| formula | symmetry | system | method | remark | result |
|---|---|---|---|---|---|
| tetragonal Sc2SrBa2O6 | I4/mmm | electrons as charge carriers | r2SCAN + spin-orbit coupling | - | maximum PF/τ at 300 K 5.8 ×10¹⁰ W/(m K² s); maximum PF/τ at 600 K 11 ×10¹⁰ W/(m K² s); maximum PF/τ at 900 K 17 ×10¹⁰ W/(m K² s) |
| monoclinic WYN3 | P2_1/m | p-type carriers | HSE06 + spin-orbit coupling | - | maximum PF/τ at 300 K 21 ×10¹⁰ W/(m K² s); maximum PF/τ at 600 K 44 ×10¹⁰ W/(m K² s); maximum PF/τ at 900 K 56 ×10¹⁰ W/(m K² s) |
| monoclinic ScAgSrS3 | P2_1/m | p-type carriers | r2SCAN + spin-orbit coupling | The undoped crystal's own electrons and holes change the coefficient by 10 μV/K or more up to 10¹⁸ per cm³ at 900 K, and the second set's often at heavier doping and lower temperature too. Those values hang on the gap, and on giving electrons and holes the same relaxation time. r2SCAN usually makes a gap too narrow. HSE06 gives these bands a gap of 1.61 eV | maximum PF/τ at 300 K 6.9 ×10¹⁰ W/(m K² s); maximum PF/τ at 600 K 14 ×10¹⁰ W/(m K² s); maximum PF/τ at 900 K 19 ×10¹⁰ W/(m K² s) |
| double perovskite ScSr2SbO6 | P2_1/c | p-type carriers | r2SCAN + spin-orbit coupling | - | maximum PF/τ at 300 K 29 ×10¹⁰ W/(m K² s); maximum PF/τ at 600 K 45 ×10¹⁰ W/(m K² s); maximum PF/τ at 900 K 50 ×10¹⁰ W/(m K² s) |
| tetragonal Ga2SbP | P-4m2 | electrons as charge carriers | HSE06 + spin-orbit coupling | - | maximum PF/τ at 300 K 5.0 ×10¹⁰ W/(m K² s); maximum PF/τ at 600 K 23 ×10¹⁰ W/(m K² s); maximum PF/τ at 900 K 55 ×10¹⁰ W/(m K² s) |
| beta-Al2Ca3N4 | - | electrons as charge carriers | r2SCAN + spin-orbit coupling | - | maximum PF/τ at 300 K 5.5 ×10¹⁰ W/(m K² s); maximum PF/τ at 600 K 14 ×10¹⁰ W/(m K² s); maximum PF/τ at 900 K 24 ×10¹⁰ W/(m K² s) |
| rhombohedral Al2Zn3S6 | R3 | electrons as charge carriers | r2SCAN + spin-orbit coupling | - | maximum PF/τ at 300 K 12 ×10¹⁰ W/(m K² s); maximum PF/τ at 600 K 32 ×10¹⁰ W/(m K² s); maximum PF/τ at 900 K 48 ×10¹⁰ W/(m K² s) |
| trigonal PdMgTeO6 | P-31c | p-type carriers | r2SCAN + spin-orbit coupling | - | maximum PF/τ at 300 K 30 ×10¹⁰ W/(m K² s); maximum PF/τ at 600 K 39 ×10¹⁰ W/(m K² s); maximum PF/τ at 900 K 39 ×10¹⁰ W/(m K² s) |
| BeZnSi2As4 | I-4 | holes | r2SCAN + spin-orbit coupling | - | (PF/τ)_max (300 K, abs(S) ≥ 100 μV/K) 8.9 ×10¹⁰ W/(m K² s); (PF/τ)_max (600 K, abs(S) ≥ 100 μV/K) 36 ×10¹⁰ W/(m K² s) |
| rhombohedral AlZnSbTe | R3m | electrons as charge carriers | HSE06 + spin-orbit coupling | - | maximum PF/τ at 300 K 21 ×10¹⁰ W/(m K² s); maximum PF/τ at 600 K 79 ×10¹⁰ W/(m K² s); maximum PF/τ at 900 K 150 ×10¹⁰ W/(m K² s) |
| cubic Mg2Si | - | p-type carriers | HSE06 + spin-orbit coupling | - | maximum PF/τ at 300 K 23 ×10¹⁰ W/(m K² s); maximum PF/τ at 600 K 57 ×10¹⁰ W/(m K² s); maximum PF/τ at 900 K 99 ×10¹⁰ W/(m K² s) |
| orthorhombic ScLaS3 | Pnma | p-type carriers | r2SCAN + spin-orbit coupling | - | (PF/τ)_max (300 K, abs(S) ≥ 100 μV/K) 3.6 ×10¹⁰ W/(m K² s); (PF/τ)_max (600 K, abs(S) ≥ 100 μV/K) 17 ×10¹⁰ W/(m K² s) |
| Sr2Al2GeO7 | P21 | electrons | HSE06 + spin-orbit coupling | - | maximum PF/τ at 300 K 2.7 ×10¹⁰ W/(m K² s); maximum PF/τ at 600 K 7.6 ×10¹⁰ W/(m K² s); maximum PF/τ at 900 K 14 ×10¹⁰ W/(m K² s) |
| monoclinic WAlO4 | C2/m | p-type carriers | r2SCAN+U + spin-orbit coupling | The holes are so heavy that they may hop rather than move in bands, which the calculation assumes | maximum PF/τ at 300 K 13 ×10¹⁰ W/(m K² s); maximum PF/τ at 600 K 10 ×10¹⁰ W/(m K² s); maximum PF/τ at 900 K 7.7 ×10¹⁰ W/(m K² s) |
| orthorhombic TaCu2TlS4 | Ama2 | electrons as charge carriers | HSE06 + spin-orbit coupling | - | maximum PF/τ at 300 K 6.7 ×10¹⁰ W/(m K² s); maximum PF/τ at 600 K 17 ×10¹⁰ W/(m K² s); maximum PF/τ at 900 K 22 ×10¹⁰ W/(m K² s) |
| trigonal SnCaTeO6 | P312 | electrons as charge carriers | r2SCAN + spin-orbit coupling | - | maximum PF/τ at 300 K 2.7 ×10¹⁰ W/(m K² s); maximum PF/τ at 600 K 7.4 ×10¹⁰ W/(m K² s); maximum PF/τ at 900 K 13 ×10¹⁰ W/(m K² s) |